Task: estimate the r2SCAN result for Pd₅AuBi₄ (I4).
Answer: mean Pd Bader volume 19.0 Å3, mean Au Bader volume 20.1 Å3 and mean Bi Bader volume 23.6 Å3

Q: What does r2SCAN give for YScPd₂ (P4/mmm)?
A: The mean Y Bader volume is 14.7 Å3, the mean Sc Bader volume is 11.7 Å3 and the mean Pd Bader volume is 26.2 Å3.